Computed values

rutile TiO2; MACE-MPA-0 (machine-learned potential); unit cell volume (6 atoms) 64.08 Å³
orthorhombic Li2CrNiO4 in #74; PBE+U; unit cell volume 286.1 Å³; number of formula units Z 4
CsRaBiTeO6 in P42/mmc; PBEsol; unit cell volume 317.8 Å³; number of formula units Z 2
orthorhombic La2CdSn in #38; PBE; unit cell volume 259.8 Å³; number of atoms in the cell 8